Crystal  Space group  Theory  Remark  E_form [eV atom⁻¹]
SnGdGe  No. 63  r2SCAN  -  -0.65
Zn3HgSe2Te2  No. 156  r2SCAN+rVV10  doubtful: it includes the strain energy of another functional's geometry  -0.50